Crystal	Symmetry	Theory	Result
YPbSbI2	P-6m2	rVV10	unit cell volume (Z = 1) 253.4 Å³
Sn2SSeTe2	R3m	rVV10	volume of the conventional unit cell (hexagonal axes) 522.5 Å³; number of formula units Z 3